When LaInO [No. 129] is calculated with r2SCAN, the volume per atom is 23.9 Å^3/atom.
We ran rev-vdW-DF2 on Ti3S2Se4 [P-3m1] and found that its lowest Γ-point phonon frequency excluding acoustic modes (imaginary reported as negative) is 31.80 1/cm.
We ran r2SCAN on SO3 [P21/c] and found that its high-frequency dielectric constant ε∞ (r2SCAN) is 2.47.
When cubic trihafnium tetranitride is calculated with SCAN, the calculated energy gap is 1.24 eV. Experimentally, it has a band gap of 1.8 eV (cubic (c-Hf3N4)).
When HfTi₄Se₁₀ [No. 164] is calculated with r2SCAN+rVV10, the average Hf Bader charge is 2.02 e, the average Ti Bader charge is 1.72 e and the average Se Bader charge is -0.89 e.
We ran r2SCAN+rVV10 on Ba₂Pt₃AgSb₄ [No. 115] and found that its g(EF) is 0.46 per eV per atom.
We ran r2SCAN on NbPt9In2 [P4/mmm] and found that its bandgap calculated with spin–orbit coupling (SOC) is 0.00 eV.
When K₂Cu₅(OH)₄Cl₈·2H₂O [No. 7] is calculated with r2SCAN+U, the energy above the hull (EAH) is 1 meV/atom and the density is 2.92 g cm⁻³.